V$_{3}$B$_{4}$ in No. 71 by PET-MAD-S 1.6 (machine-learned potential) => cell volume 118.0 Å³, number of formula units Z 2, volume per atom 8.430 Å³
LaSiAsP$_{2}$ in No. 33 by r2SCAN => unit cell volume 911.2 Å³, number of formula units Z 8
GeSi$_{3}$C$_{4}$ in No. 156 by PBEsol => cell volume 86.41 Å³, number of formula units Z 1
CsCl-type SmTl by PET-OMat-S (machine-learned potential) => unit-cell volume (2 atoms) 57.69 Å³, volume per atom 28.85 Å³
Hf4FeZn in P4/mmm by GAM (remark: doubtful: a missing or small moment may come from starting with too little spin, or none) => unit cell volume 113.4 Å³, number of formula units Z 1, volume per atom 18.90 Å³
magnesium germanium nitride (MgGeN$_{2}$) in No. 166 by PET-MAD-S 1.6 (machine-learned potential) => volume of the conventional unit cell (hexagonal axes, 12 atoms) 165.3 Å³, volume per atom 13.77 Å³
Al$_{2}$Te$_{2}$BrI in No. 1 by HSE06+D3(BJ) => volume of the conventional unit cell 199.9 Å³, number of atoms in the cell 6
CaMnTe$_{2}$O$_{8}$ in No. 12 by r2SCAN => volume of the conventional unit cell 337.4 Å³, number of formula units Z 2, volume per atom 14.06 Å³
Hf2CN in I41/amd by LDA => unit cell volume 185.1 Å³, number of atoms in the cell 16
Ba4Sc2Fe2O9 in Fmmm by PBE+U => volume of the unit cell (68 atoms) 1140 Å³, volume per atom 16.77 Å³
RbKGa$_{3}$ in No. 139 by r2SCAN => unit-cell volume (20 atoms) 569.4 Å³, volume per atom 28.47 Å³
Mn$_{2}$SeTe in No. 21 by MACE-MPA-0 (machine-learned potential) (remark: doubtful) => cell volume V 236.8 Å³, number of atoms in the cell 8
BAlP$_{2}$ in No. 115 by LDA => cell volume V (4 atoms) 61.44 Å³
Li$_{2}$SrF$_{4}$ in No. 97 by r2SCAN => unit cell volume 174.2 Å³, number of formula units Z 2
LaPt$_{2}$Au$_{2}$ in No. 71 by HSE06 => cell volume (Z = 2) 204.8 Å³
4H-SiC in P63mc by PBE => volume of the unit cell 83.96 Å³, number of formula units Z 4
Cu4TeSeS2 in I-4 by r2SCAN => cell volume 314.2 Å³, number of formula units Z 2, volume per atom 19.64 Å³
Sr$_{2}$MnOsO$_{6}$ in No. 12 by r2SCAN => unit cell volume (20 atoms) 240.4 Å³
LiZnScO$_{3}$ in No. 62 by r2SCAN+rVV10 => unit cell volume (Z = 4) 234.0 Å³
Be$_{2}$Cd$_{3}$Se$_{4}$Te in No. 44 by PBEsol => cell volume (20 atoms) 487.9 Å³
SrRuCdH$_{6}$ in No. 160 by PBEsol => conventional cell volume (hexagonal axes) 289.8 Å³, number of atoms in the cell 27
aluminum nitride (AlN) by PBE => unit cell volume 42.67 Å³, number of formula units Z 2
RuNi in No. 156 by r2SCAN+rVV10 => unit-cell volume 72.52 Å³, number of atoms in the cell 6
1T-SnSe2 in P-3m1 by HSE06+D3 => cell volume (3 atoms) 73.95 Å³, volume per atom 24.65 Å³
Ga$_{2}$TeSe$_{2}$ in No. 9 by r2SCAN => unit cell volume (Z = 4) 545.8 Å³
Mg$_{2}$VB$_{5}$ in No. 166 by r2SCAN => cell volume (hexagonal axes) 460.3 Å³, number of atoms in the cell 48
Ba$_{3}$ZrHf$_{2}$O$_{9}$ in No. 123 by PBEsol => unit cell volume 217.0 Å³, number of atoms in the cell 15
Li2AgPb in F-43m by r2SCAN => volume of the unit cell 299.4 Å³, number of atoms in the cell 16
Y$_{2}$CN$_{2}$O$_{2}$ in No. 164 by LDA => unit cell volume (7 atoms) 93.46 Å³
antimony sulfide (Sb$_{2}$S$_{3}$) in No. 62 by HSE06+D3 => unit cell volume (Z = 4) 459.6 Å³
NiPtF6 in R-3 by BLYP => unit cell volume (hexagonal axes) 308.2 Å³, number of formula units Z 3
CaPt$_{3}$P in No. 107 by optB88-vdW => volume of the unit cell 179.5 Å³, number of atoms in the cell 10, volume per atom 17.95 Å³